Calculated properties

TaNbMoAu intermetallic [P4/nmm]
functional: r²SCAN
heat of formation: -0.10 eV atom⁻¹

Zr6PdPt intermetallic [I4/mmm]
functional: r²SCAN
heat of formation: -0.46 eV atom⁻¹

orthorhombic gallium ferrite
functional: r²SCAN+U
heat of formation: -1.93 eV atom⁻¹

CaSc2O4 [Pnma]
functional: r²SCAN
heat of formation: -3.70 eV atom⁻¹

Na3GdMn3O3(AsO4)3 [P63/m]
functional: r²SCAN+U
heat of formation: -2.10 eV atom⁻¹

ZnTiN2 [P3m1]
functional: r²SCAN
heat of formation: -1.02 eV atom⁻¹

strontium tin hafnium oxide (SrSnHf2O6) [P4/mmm]
functional: r²SCAN
heat of formation: -3.18 eV atom⁻¹

cerium iridium aluminum hydride (CeIrAlH2) [P63/mmc]
functional: r²SCAN
heat of formation: -0.74 eV atom⁻¹

Ca6IrAg5 intermetallic [Cmmm]
functional: r²SCAN
heat of formation: -0.29 eV atom⁻¹

AlGeSe [R-3m]
functional: r²SCAN+rVV10
heat of formation: -0.58 eV atom⁻¹

beryllium mercury telluride (BeHg3Te4) [P3m1]
functional: r²SCAN+rVV10
remark: doubtful: it includes the strain energy of another functional's geometry
heat of formation: -0.16 eV atom⁻¹

palladium telluride (PdTe3) [Im-3m]
functional: r²SCAN+rVV10
heat of formation: -0.05 eV atom⁻¹

Ba2NiSn3 intermetallic [Fmmm]
functional: r²SCAN
heat of formation: -0.58 eV atom⁻¹

In5AsSb4 [Cmmm]
functional: PBEsol
heat of formation: 0.08 eV atom⁻¹

sodium chromium protactinium telluride (Na3Cr2PaTe6) [C2/m]
functional: r²SCAN+rVV10
heat of formation: -0.86 eV atom⁻¹

Sc2Ir2B [Pmc21]
functional: r²SCAN
heat of formation: -0.92 eV atom⁻¹